First-principles data

Crystal; Space group; Case; Theory; Remark; Result
hexagonal Bi2Si3O9; P63/m; substitutional carbon impurity at the oxygen site, Wyckoff site 12i, x = 0.08, y = 0.66, z = 0.61; r2SCAN with HSE06 band edges; -; "ε(1-/2-) − E_v 3.60 eV; E_c − ε(1-/2-) 1.48 eV"
orthorhombic CsLiHgS2; Cmme; substitutional nitrogen impurity at the sulfur site; DFT-HSE06; -; "ε(2+/1+) − E_v 0.25 eV; E_c − ε(2+/1+) 3.24 eV; ε(1+/0) − E_v 1.88 eV; E_c − ε(1+/0) 1.61 eV; ε(0/1-) − E_v 2.14 eV; E_c − ε(0/1-) 1.36 eV"
monoclinic Sc2Se3 (scandium(III) selenide); C2/m; selenium vacancy, Wyckoff site 4i, x = 0.26, y = 0, z = 0.75; r2SCAN with HSE06 band edges; further charges may be stable; "ε(2+/1+) − E_v 1.35 eV; E_c − ε(2+/1+) 0.05 eV; ε(1+/0) − E_v 1.39 eV; E_c − ε(1+/0) 0.01 eV"
wurtzite-derived beryllium silicon nitride; -; antisite nitrogen on the silicon sublattice; r2SCAN with HSE06 band edges; -; "ε(1+/0) − E_v 2.77 eV; E_c − ε(1+/0) 3.73 eV; ε(0/1-) − E_v 3.59 eV; E_c − ε(0/1-) 2.91 eV; ε(1-/2-) − E_v 4.49 eV; E_c − ε(1-/2-) 2.01 eV"
cubic Sc2O3; Ia-3; F on O's site next to Mg on Sc's site; DFT-r2SCAN; -; ε(1+/0) − E_v -0.13 eV
a-In0.4O0.6; -; substitutional antimony impurity at the indium site, average over sites; DFT-HSE06; "this method failed its lab check; a learned potential made the glass; often metastable"; "ε(2+/0) − E_v 2.58 eV; E_c − ε(2+/0) -0.45 eV"
cubic BaZn3Sn4O12; Im-3; substitutional antimony impurity at the tin site; DFT-HSE06; -; "ε(1+/0) − E_v 2.95 eV; E_c − ε(1+/0) 0.00 eV"
orthorhombic Pb(OH)I (lead hydroxyiodide); Pnma; iodine vacancy; r2SCAN with HSE06 band edges; -; "ε(1+/0) − E_v 2.87 eV; E_c − ε(1+/0) 0.82 eV"
Ba2BiO4; P1; F on O's site, site 1a at 0.63 0.63 0.18; r2SCAN with HSE06 band edges; further charges may be stable; ε(1+/1-) − E_v 0.62 eV
orthorhombic Rb2Pt(CN)4 (rubidium tetracyanoplatinate); Imma; substitutional oxygen impurity at the nitrogen site, Wyckoff site 8i, x = 0.22, y = 0.25, z = 0.97; r2SCAN with HSE06 band edges; -; "ε(1+/0) − E_v 2.46 eV; E_c − ε(1+/0) 1.02 eV"
15R-silicon carbide; R3m; silicon vacancy, 3a position with (x, y, z) = (0, 0, 0.27); DFT-HSE06; -; "ε(2+/1+) − E_v 1.34 eV; E_c − ε(2+/1+) 1.52 eV; ε(1-/2-) − E_v 2.51 eV; E_c − ε(1-/2-) 0.35 eV; ε(2-/3-) − E_v 2.79 eV; E_c − ε(2-/3-) 0.06 eV"
rutile germanium dioxide; P42/mnm; complex of a substitutional nitrogen impurity at the oxygen site and a substitutional arsenic impurity at the germanium site; DFT-HSE06; "As_Ge–N_O(+4) has rearranged away from the named sites; As_Ge–N_O(+4) may not be converged"; "ε(4+/1+) − E_v 0.23 eV; E_c − ε(4+/1+) 3.51 eV"
Ca3SeS2; P-3m1; Ca vacancy, site 1a at 0 0 0; r2SCAN with HSE06 band edges; -; "ε(1-/2-) − E_v 0.69 eV; E_c − ε(1-/2-) 2.42 eV"
hexagonal Al5C3N; P63/mmc; antisite nitrogen on the aluminum sublattice, Wyckoff 4f, x = 1/3, y = 2/3, z = 0.05; r2SCAN with HSE06 band edges; further charges may be stable; "ε(0/3-) − E_v 1.67 eV; E_c − ε(0/3-) 0.64 eV; ε(3-/4-) − E_v 1.69 eV; E_c − ε(3-/4-) 0.62 eV"
Ba3ZnON2; P4/mmm; N vacancy; DD-RSH-CAM; further charges may be stable; "ε(2+/1+) − E_v 0.21 eV; E_c − ε(2+/1+) 1.56 eV; ε(1+/0) − E_v 1.77 eV; E_c − ε(1+/0) 0.00 eV"
cubic Y2O3; Ia-3; Ca on Y's site; PBE0; the host may rearrange around Ca_Y(+1); ε(1+/0) − E_v 0.75 eV